r²SCAN gives RbC8 [P6/mmm, no. 191] a unit cell volume (Z = 1) of 121.4 Å³.

PET-OMat-S (machine-learned potential) gives PtMnPb2O6 [R-3] a unit-cell volume (hexagonal axes, Z = 3) of 394.9 Å³.

PET-MAD-S 1.6 (machine-learned potential) predicts that NbPt [Amm2, no. 38] has a unit cell volume (12 atoms) of 199.5 Å³.

MACE-MPA-0 (machine-learned potential) predicts that In3SbSe2 [I4/mmm] has a volume of the unit cell of 322.0 Å³ and a number of atoms in the cell of 12.

Stillinger-Weber (force field) gives Hg6S2Se3Te [Pm] a volume of the conventional unit cell (12 atoms) of 334.9 Å³.

r²SCAN gives AcAg(SeO4)2 [P-1, no. 2] a unit cell volume of 349.4 Å³, a number of formula units Z of 2 and a volume per atom of 14.56 Å³.

GGA-PBEsol predicts that Hf3ZrTi2Ag6 [Cmm2, no. 35] has a cell volume V (Z = 2) of 435.3 Å³.

SCAN gives KTlO2 [R-3m] a unit cell volume (hexagonal axes, Z = 3) of 188.0 Å³.

r²SCAN gives CsTlCl2 [Fm-3m, no. 225] a unit cell volume (Z = 4) of 512.6 Å³.

LDA gives Hf2Sn [I4/mmm, no. 139] a unit cell volume (Z = 2) of 122.3 Å³ and a volume per atom of 20.38 Å³.

r2SCAN+rVV10 gives ThSiO4 [I41/a, no. 88] a conventional cell volume of 287.0 Å³ and a number of atoms in the cell of 24.

LDA gives YScSi2 [Amm2, no. 38] a unit cell volume of 151.9 Å³ and a number of atoms in the cell of 8.

PET-MAD-S 1.6 (machine-learned potential) predicts that ordered In0.75Ga0.25As0.25Sb0.75 [Cm, no. 8] has a cell volume V of 508.9 Å³, a number of atoms in the cell of 16 and a volume per atom of 31.81 Å³.

HSE gives BaRh2Sn2 [I4/mmm, no. 139] a volume of the conventional unit cell of 240.5 Å³, a number of formula units Z of 2 and a volume per atom of 24.05 Å³.

GGA-PBEsol gives ordered Sc0.75Al0.25N [P-43m, no. 215] a unit cell volume (8 atoms) of 105.6 Å³.

PET-OMat-S (machine-learned potential) gives Y2Sc3N5 [C2/m, no. 12] a unit cell volume of 257.1 Å³ and a number of formula units Z of 2.